DFT results

formula	space group	functional	cell volume V [Å³]	number of atoms in the cell
orthorhombic AlBa2LiO4	Cmc21	r²SCAN	480.3	32